Calculated properties

cubic ZrOS (110) (P213, No. 198), top layer S, then ZrOS by DFT (r2SCAN) -> half the trace of the surface stress tensor (tensile positive) 1.0 N/m
tetragonal InAsS4 (I-4, No. 82), interstitial hydrogen by r²SCAN+rVV10 with HSE06 band edges (remark: further charges may be stable) -> transition level ε(+/−) measured from the VBM 1.68 eV, transition level ε(+/−) measured down from the CBM 1.26 eV
Al(111) on top of MgO(001) by r²SCAN+rVV10 -> equilibrium interfacial distance d_0 2.61 Å
orthorhombic NbLi2O3 (Immm, No. 71) by DFT (r2SCAN) -> reflectance at 450 nm 9 %, reflectance at 550 nm 33 %, reflectance at 633 nm 34 %, reflectance at 650 nm 34 %
tetragonal ScAcSrO4 (I4mm, No. 107) by DFT (r2SCAN) -> effective hole mass parallel to the ab plane 4.0 m_0, m_h* along c 1.0 m_0
I4/mcm Ba3TiS5(001) covered by I-42d MgGeP2(001) by r²SCAN+rVV10 -> shortest film–substrate distance 2.34 Å
orthorhombic Pt2KCsO4 (010) (Amm2, No. 38), d_slab = 7.6 Å by DFT-PBEsol -> density of states within about 0.2 eV of the Fermi energy 0.535 states/eV per atom
CaMgMo2O8 (I-4m2) by DFT (r2SCAN) -> theoretical density 3.88 g cm⁻³
Ag3VSe3S (R3m), Fe on V's site by r²SCAN+rVV10 with HSE06 band edges -> transition level ε(0/−) measured from the VBM 0.47 eV, transition level ε(0/−) measured down from the CBM 1.08 eV, transition level ε(−/2−) measured from the VBM 1.11 eV, transition level ε(−/2−) measured down from the CBM 0.44 eV
monoclinic Nb3TeS (P21/m, No. 11) by DFT (r2SCAN) -> imaginary dielectric function ε_2 (interband only) at 0.5 eV 36, imaginary dielectric function ε_2 (interband only) at 0.75 eV 26, imaginary dielectric function ε_2 (interband only) at 1 eV 26, imaginary dielectric function ε_2 (interband only) at 1.25 eV 25, imaginary dielectric function ε_2 (interband only) at 1.5 eV 24, imaginary dielectric function ε_2 (interband only) at 2 eV 21
triclinic C24H38N6O4P2PdS4 (P-1, No. 2) by hybrid DFT (HSE06) -> calculated direct gap E_g^dir 3.25 eV, calculated band gap with SOC 3.24 eV
orthorhombic CuSr2S3 (Immm, No. 71), using the Ba2CuS3 cell parameters by SevenNet-l3i5 (machine-learned potential) -> minimum optical phonon frequency ω_min at the Γ point (imaginary modes negative) 47.90 cm⁻¹
AlGaSb (31.25% Al)–InAsSb (12.5% Sb) heterointerface grown on GaSb(001) by HSE06 with spin–orbit coupling -> conduction band offset E_c(InAs0.875Sb0.125) − E_c(Al0.3125Ga0.6875Sb) -1.17 eV, valence band offset E_v(Al0.3125Ga0.6875Sb) − E_v(InAs0.875Sb0.125) 0.323 eV, calculated energy gap of Al0.3125Ga0.6875Sb 0.984 eV, calculated energy gap of InAs0.875Sb0.125 0.135 eV
cubic Zn3MgSe4 (P-43m, No. 215), tellurium replacing selenium, 1/16 substitution by hybrid DFT (HSE06) (remark: doubtful: it includes the strain energy of another functional's geometry) -> energy of substitution 0.72 eV
hexagonal Hf3C2S (P63/mmc, No. 194) by DFT (r2SCAN) -> ΔH_f -1.36 eV/atom
triclinic CuBiLiO3 (P-1, No. 2) by DFT (r2SCAN) -> VB1–VB2 splitting in the spin channel of the VBM 0.18 eV